First-principles data

| Formula | Symmetry | Theory | Result |
|---|---|---|---|
| MoNbN$_2$ | I4$_1$/amd | PBEsol | conventional cell volume 163.1 Å³; number of formula units Z 4 |
| C$_{17}$H$_{12}$FNO$_3$ | P2$_1$ | r2SCAN+rVV10 | unit cell volume (Z = 2) 636.5 Å³ |
| CuAg$_3$V$_4$O$_{12}$ | Immm | r2SCAN | volume of the unit cell (Z = 2) 404.1 Å³; volume per atom 10.10 Å³ |
| V$_2$CoRh$_6$ | Fmmm | r2SCAN | unit cell volume (36 atoms) 477.4 Å³; volume per atom 13.26 Å³ |
| NbIr | P4/mmm | PBE | unit-cell volume 31.96 Å³; number of atoms in the cell 2 |
| LiCa$_3$N | P6$_3$/mmc | r2SCAN+rVV10 | conventional cell volume 277.1 Å³; number of atoms in the cell 10 |
| ThCoPb | P$\bar{6}$2m | r2SCAN | volume of the conventional unit cell 197.3 Å³; number of formula units Z 3 |
| Na$_2$MnSe$_2$ | Ibam | r2SCAN+rVV10 | unit cell volume 470.4 Å³; number of atoms in the cell 20 |